Compound	Symmetry	Method	C11 [GPa]	C12 [GPa]	C13 [GPa]	C33 [GPa]	C44 [GPa]	C14 [GPa]
CrTiV<sub>2</sub>O<sub>6</sub>	#146	r2SCAN+U	340	156	158	324	91.4	-6.5